Computed values

According to r2SCAN+rVV10, CO6Pb2Se (R3m) has a density of 6.99 g/cm³, an energy above competing phases of 58 meV/atom and a cohesive energy of 4.66 eV/atom.